Simulation summary

- MoSi₂N₄/MoSSe heterobilayer: r²SCAN+rVV10 Eb 19.0 meV/Å², interfacial distance 3.38 Å, interface dipole -0.151 eV
- Cu₂WS₄/MoSi₂N₄ heterobilayer: r²SCAN+rVV10 Eb 15.5 meV/Å², interfacial distance 3.23 Å, interface dipole 0.0804 eV
- Bi₂Te₃/MoSSe heterobilayer: r²SCAN+rVV10 Eb 15.34 meV/Å², interfacial distance 3.592 Å
- MoSe₂/TeO₂ heterobilayer: r²SCAN+rVV10 Eb 16.14 meV/Å², interfacial distance 3.153 Å, interface dipole 0.074 eV
- ZnPS₃/WSe₂ heterobilayer: r²SCAN+rVV10 Eb 15.6 meV/Å², interfacial distance 3.55 Å, interface dipole -0.0301 eV
- PtSeS on PdSe2: r²SCAN+rVV10 Eb 15.78 meV/Å², interfacial distance 3.165 Å, interface dipole 0.20 eV
- WTeSe on PtTe2: r²SCAN+rVV10 Eb 15.96 meV/Å², interfacial distance 3.634 Å, interface dipole 0.036 eV
- AlOCl/Bi₂Se₃ heterobilayer: r²SCAN+rVV10 Eb 10.9 meV/Å², interfacial distance 3.38 Å, interface dipole -0.0952 eV
- ZrSeS/Bi₂Te₃ heterobilayer: r²SCAN+rVV10 Eb 13.48 meV/Å², interfacial distance 3.449 Å, interface dipole 0.13 eV
- HfNBr/GaGeTe heterobilayer: r²SCAN+rVV10 Eb 13.03 meV/Å², interfacial distance 3.654 Å, interface dipole -0.092 eV